{"formula": "CrPd3Au2", "sg": "Cmmm", "xc": "r2SCAN meta-GGA", "field gradient Vzz (Cr) [×10²¹ V/m²]": 1.53, "field gradient's asymmetry (Cr)": 0.12, "quadrupole coupling size (Cr) [MHz]": 5.54, "highest NQR line (Cr) [MHz]": 2.78}
{"formula": "In₂AlSe₄", "sg": "I4̄2m", "xc": "r2SCAN+rVV10", "field gradient Vzz (In) [×10²¹ V/m²]": 3.86, "field gradient's asymmetry (In)": 0.00, "quadrupole coupling size (In) [MHz]": 72.0, "highest NQR line (In) [MHz]": 12.0, "field gradient Vzz (Al) [×10²¹ V/m²]": 2.12, "field gradient's asymmetry (Al)": 0.00}
{"formula": "ScMg₂Rh₂", "sg": "Cmmm", "xc": "r2SCAN meta-GGA", "field gradient Vzz (Sc) [×10²¹ V/m²]": -1.13, "field gradient's asymmetry (Sc)": 0.37, "quadrupole coupling size (Sc) [MHz]": 6.03, "highest NQR line (Sc) [MHz]": 1.27, "field gradient Vzz (Mg) [×10²¹ V/m²]": 0.90, "field gradient's asymmetry (Mg)": 0.56}
{"formula": "Pb3Te2At2", "sg": "C2/m", "xc": "r2SCAN+rVV10", "field gradient Vzz (Te) [×10²¹ V/m²]": -6.93, "field gradient's asymmetry (Te)": 0.08, "field gradient Vzz (At) [×10²¹ V/m²]": 28.3, "field gradient's asymmetry (At)": 0.53}
{"formula": "YTi₄Ir₅", "sg": "P4/mmm", "xc": "r2SCAN meta-GGA", "field gradient Vzz (Y) [×10²¹ V/m²]": -11.5, "field gradient's asymmetry (Y)": 0.00}
{"formula": "PrRhSi₂", "sg": "Cmcm", "xc": "r2SCAN meta-GGA", "field gradient Vzz (Rh) [×10²¹ V/m²]": 1.28, "field gradient's asymmetry (Rh)": 0.31}
{"formula": "Pt₂SnTe₃", "sg": "P3̄m1", "xc": "r2SCAN+rVV10", "field gradient Vzz (Te) [×10²¹ V/m²]": 5.95, "field gradient's asymmetry (Te)": 0.84}
{"formula": "Cs₄CaNp₃O₁₂", "sg": "Im3̄m", "xc": "r2SCAN+U", "field gradient Vzz (Cs) [×10²¹ V/m²]": 7.61, "field gradient's asymmetry (Cs)": 0.00, "quadrupole coupling size (Cs) [MHz]": 0.631, "highest NQR line (Cs) [MHz]": 0.135, "field gradient Vzz (Ca) [×10²¹ V/m²]": 0.00}